r2SCAN predicts that PdInPb (F-43m) has a crystallographic density Dx of 10.02 g/cc, a decomposition energy ΔEd (compound minus competing phases) of 55 meV atom⁻¹, a cohesive energy of 3.44 eV/atom and a total density of states (TDOS) at EF of 0.37 per eV per atom.

r2SCAN, from the Fermi surface gives hexagonal iron carbide (P6322) an average plasma frequency of 3.70 eV.